Within DFT (PBEsol), M-fergusonite LuNbO4 is found to have a unit cell volume of 280.7 Å³, a number of atoms in the cell of 24 and a volume per atom of 11.69 Å³.